Simulation summary

[r2SCAN] TlNb(CN)3 (No. 164): unit cell volume = 293.3 Å³, number of atoms in the cell = 16
[HSE06] antifluorite Mg2Sn (No. 225): unit cell volume (Z = 4) = 308.9 Å³
[r2SCAN] TiFeAl (Amm2): unit cell volume (24 atoms) = 343.9 Å³
[r2SCAN] TiNiRuIr (Pmmm): unit cell volume = 53.00 Å³, number of atoms in the cell = 4
[PET-OMat-S (machine-learned potential)] Lu5Sc3C6 (No. 1): unit cell volume (Z = 1) = 212.9 Å³
[HSE06] MgTl2SiSe4 (No. 121): unit cell volume = 436.1 Å³, number of formula units Z = 2
[r2SCAN] Sr3Ni2O6 (I4/mmm): unit cell volume (22 atoms) = 287.1 Å³, volume per atom = 13.05 Å³
[Stillinger-Weber (force field)] Cd5Se2Te3 (No. 119): unit cell volume = 627.3 Å³, number of formula units Z = 2
[PET-OMat-S+D3(BJ) (machine-learned potential)] GeP (No. 12): unit cell volume (24 atoms) = 467.5 Å³
[PET-OMat-S (machine-learned potential)] Li4SSe (R-3m): unit cell volume (hexagonal axes, 18 atoms) = 300.2 Å³
[r2SCAN] NaPF6 (Fm-3m): unit cell volume = 467.2 Å³, number of formula units Z = 4, volume per atom = 14.60 Å³
[r2SCAN] SrTeO3 (No. 14): unit cell volume = 343.4 Å³, number of formula units Z = 4, volume per atom = 17.17 Å³